We ran r2SCAN on ZrNb2MoB4 (R-3m) and found that its E_f is -0.6 eV per atom.